Computed values

Calculations on KMg3SbTe2 in P63/mmc with r2SCAN yield a volume of the unit cell (14 atoms) of 465.2 Å³. With PBEsol, we obtain for Ti4CN3 in Cmmm a volume of the unit cell of 151.0 Å³ and a number of atoms in the cell of 16. With LAK, we obtain for V3MoN4 in P-6m2 a volume of the unit cell of 73.36 Å³ and a number of formula units Z of 1. With r2SCAN, we obtain for Ba2AuGa7 in P-4m2 a volume of the unit cell (Z = 1) of 224.8 Å³. Calculations on Zn5S3Te2 in I-4m2 with PBEsol+D3(BJ) yield a volume of the unit cell (20 atoms) of 448.2 Å³. With r2SCAN, we obtain for NaV(NH3)O3 in P6_3 a volume of the unit cell of 191.3 Å³ and a number of formula units Z of 2. With rev-vdW-DF2, we obtain for ordered CdS0.25Se0.5Te0.25 in Pmm2 a volume of the unit cell (8 atoms) of 190.7 Å³. Calculations on nickel orthotellurate (Ni3TeO6) in R3 with PET-OMat-S (machine-learned potential) yield a volume of the unit cell (hexagonal axes) of 322.3 Å³ and a number of formula units Z of 3. With r2SCAN+U, we obtain for Al2Ti3O5 in P1 a volume of the unit cell of 403.2 Å³, a number of formula units Z of 4 and a volume per atom of 10.08 Å³. With r2SCAN, we obtain for BaSrLa2Ir in P4/mmm a volume of the unit cell (5 atoms) of 204.1 Å³. Calculations on WMn2AlB4 in Pmmm with r2SCAN (remark: doubtful) yield a volume of the unit cell of 74.11 Å³ and a number of formula units Z of 1. Calculations on ordered Sc0.4Al0.4Ga0.2N in R-3m with PBEsol yield a volume of the unit cell (hexagonal axes, 30 atoms) of 290.1 Å³ and a volume per atom of 9.671 Å³. Calculations on Sr2FeCrSe6 in Fm-3m with PBEsol yield a volume of the unit cell of 915.4 Å³ and a number of formula units Z of 4. Calculations on CeTi2B2 in I4/mmm with PBEsol yield a volume of the unit cell (10 atoms) of 138.9 Å³ and a volume per atom of 13.89 Å³. Calculations on BaGe2 in Pnma with r2SCAN yield a volume of the unit cell of 735.1 Å³ and a number of formula units Z of 8. With optB88-vdW, we obtain for sodium peroxide (NaO) in P-6m2 a volume of the unit cell (4 atoms) of 50.77 Å³ and a volume per atom of 12.69 Å³. With r2SCAN+rVV10, we obtain for CsSnBr3 in P4/mbm a volume of the unit cell (Z = 2) of 380.1 Å³. Calculations on Cd5SSeTe3 in Cm with PBEsol yield a volume of the unit cell of 615.6 Å³, a number of formula units Z of 2 and a volume per atom of 30.78 Å³. Calculations on Mn2FeIr in Fm-3m with MACE-MPA-0 (machine-learned potential) yield a volume of the unit cell of 208.4 Å³ and a number of atoms in the cell of 16. With r2SCAN+rVV10, we obtain for Cs2Ag3Cu3Ge8Si6S24 in R3 a volume of the unit cell (hexagonal axes, 138 atoms) of 3093 Å³ and a volume per atom of 22.41 Å³. With MACE-MPA-0 (machine-learned potential), we obtain for Cd2SnPbP3As in P1 a volume of the unit cell of 224.3 Å³, a number of atoms in the cell of 8 and a volume per atom of 28.04 Å³. With r2SCAN+rVV10, we obtain for Ag2NiSn in Fm-3m a volume of the unit cell (Z = 4) of 264.2 Å³. Calculations on LaAlGa2O6 in R-3 with r2SCAN+D3(BJ)-ATM yield a volume of the unit cell (hexagonal axes) of 370.4 Å³ and a number of formula units Z of 3. With r2SCAN+rVV10, we obtain for Rb2UO2Cl4·2H2O in P-1 a volume of the unit cell of 285.0 Å³ and a number of formula units Z of 1. With MACE-MPA-0 (machine-learned potential), we obtain for CaCd2Sb2 in C2/m a volume of the unit cell of 296.8 Å³, a number of atoms in the cell of 10 and a volume per atom of 29.68 Å³. With r2SCAN, we obtain for MoRe3S4Te4 in R3m a volume of the unit cell (hexagonal axes) of 787.9 Å³, a number of formula units Z of 3 and a volume per atom of 21.89 Å³. With r2SCAN, we obtain for RbCuSe in P4/nmm a volume of the unit cell of 149.0 Å³ and a number of formula units Z of 2. Calculations on β1-Cu3Al with EAM (force field) yield a volume of the unit cell (Z = 4) of 180.1 Å³. With PBEsol, we obtain for zinc-blende SiGe a volume of the unit cell of 171.7 Å³ and a number of formula units Z of 4. Calculations on Co8NiPd in P3m1 with PET-OMat-S (machine-learned potential) yield a volume of the unit cell of 113.6 Å³ and a number of formula units Z of 1. Calculations on CoAsTe in Pmn2_1 with SG4 yield a volume of the unit cell of 106.5 Å³ and a number of formula units Z of 2. With MACE-MPA-0 (machine-learned potential), we obtain for InBSb2 in Cm a volume of the unit cell (8 atoms) of 180.7 Å³.